Calculated properties

Q: What does r2SCAN give for Er3 Ga2 [I4/mcm]?
A: The cell volume per atom is 24.0 Å^3/atom.

Q: What does r2SCAN give for Cd1 Cu2 S4 Si1 [I-42m] (300 K)?
A: The force from third-order IFCs as % of that from second-order IFCs at classical thermal displacements is 20, the percentage share of four-phonon interactions in the scattering of heat-conducting phonons is 17 and the percentage of lattice thermal conductivity from wave-like tunnelling is 3.

Task: estimate the r2SCAN+U result for CsFeF4 [P4/nmm].
Answer: separation of the two highest valence bands in the VBM spin channel 0.00 eV

Q: What does r2SCAN with HSE06 band edges give for a vacant mercury site in Cd1 Hg2 S4 Zn1 [I-42m] (at the chemical potential limit most favorable to the defect)?
A: The formation energy with the Fermi level at midgap is 1.91 eV.

Q: What does r2SCAN give for O3 Rb1 [P2_1]?
A: The convex hull distance ΔE_hull is 45 meV per atom, the atomization energy per atom is 2.98 eV/atom and the crystal density is 3.15 g/cm^3.

Task: estimate the r2SCAN result for Mg2Sc6NO [Fm-3m].
Answer: E_f -1.15 eV/atom

Task: estimate the r2SCAN with HSE06 band edges result for interstitial Cu in monoclinic WO3 [P21/c] (in the growth that favours it most) (remark: further charges may be stable).
Answer: E_form at the VBM (q = +3) -5.19 eV, E_form at the VBM (q = +2) -4.37 eV, E_form at the VBM (q = +1) -2.00 eV and E_form at the VBM (q = 0) 0.90 eV

Q: What does r2SCAN+rVV10 with HSE06 band edges give for interstitial Y in YPSe3S [P-1] (remark: further charges may be stable)?
A: The spectral width of the emission at T = 300 K (e⁻ capture, initial q = +3) is 0.29 eV.

Task: estimate the HSE06 result for GaSiTe [R-3m].
Answer: computed bandgap in the monolayer limit 2.02 eV

Task: estimate the r2SCAN+rVV10 result for Ba6Pd2TlBr3 [C2/m].
Answer: per-atom electron population of the occupied Tl(6p) states 3.3, DOS-weighted average of E − EF over occupied Tl 6p states -0.51 eV, per-atom electron population of the occupied Br(4p) states 5.8 and DOS-weighted average of E − EF over occupied Br 4p states -5.47 eV

Task: estimate the r2SCAN+rVV10 result for C10H8N14Zn [P-1].
Answer: Vzz at the Zn nucleus -4.08 ×10²¹ V/m², Zn quadrupolar asymmetry parameter ηQ 0.25, unsigned quadrupole coupling constant (QCC) of Zn 12.0 MHz and maximum zinc nuclear quadrupole resonance (NQR) frequency 3.56 MHz

Task: estimate the r2SCAN with HSE06 band edges result for Zr on Sc's site in ScAlO3 perovskite [Pnma] (remark: further charges may be stable).
Answer: number of unpaired spins in charge state +1 0.00 and number of unpaired spins in charge state 0 1

Q: What does AM05 give for Pb4 S1 Se1 Te2 [Imma] ([010]–[001] shear strain: +4.5%)?
A: The computed smallest valence-to-conduction band gap at the same k-point is 0.391 eV.

Task: estimate the r2SCAN result for La2PdAu3In4 [P-4m2].
Answer: density of electronic states at εF 0.57 per eV per atom

Task: estimate the r2SCAN+rVV10 result for the (10-11) Cd1 Se1 surface [P6_3mc] (top layer Se, then Cd and Cd and, on the other side, top layer Cd, then Se and Se).
Answer: mean surface excess energy per unit area 0.63 J/m² and mean direction-averaged surface stress (tensile positive) 0.2 N/m

Task: estimate the r2SCAN+rVV10 result for CsZnCmS3 [Cmcm].
Answer: electron effective mass m* 1.20 m0

Q: What does PET-OMat-S (machine-learned potential) give for Al1 Ir2 Y1 Zr1 [I-4m2] (-1.2% axial strain in the [001] direction)?
A: The lowest zone-center optical phonon frequency (negative if imaginary) is 85.03 cm-1.

Task: estimate the r2SCAN+U result for the (10-1) surface of Ca2FeSbO6 [P21/c] (ending in 2 O over O).
Answer: m_loc of the uppermost Fe sites 3.68 Bohr magnetons

Task: estimate the r2SCAN+rVV10 shifted to the HSE06 gap result for K1 La1 Sr2 Te4 [P2/m].
Answer: computed absorption onset relative to the band gap 1.00 eV, direct optical absorption onset E_onset at 10 μm⁻¹ 2.77 eV, α_direct at λ = 589 nm 0.033 per μm and ideal solar cell efficiency for a 0.5 μm thick absorber with direct absorption only 6.5 %

Q: What does r2SCAN+rVV10 give for Ge1 Sn1 Te2 [P6_3mc]?
A: The cell volume per atom is 30.5 Å^3/atom.

Task: estimate the optB86b-vdW result for CsSnSb [P3m1].
Answer: cell volume per atom 40.9 Å^3/atom

Q: What does r2SCAN give for Fe1 Rh2 Sc1 [Fm-3m]?
A: The ε2 at 3 eV excluding the intraband (Drude) term is 16 and the ε2 at 5 eV excluding the intraband (Drude) term is 11.

Task: estimate the r2SCAN result for the (110) B4 Pu1 Ru1 surface [Cmmm].
Answer: γ_surf 2.82 J/m²

Q: What does r2SCAN+U give for Bi1 Fe1 O6 Sb1 [P312]?
A: The computed band gap with SOC is 0.00 eV.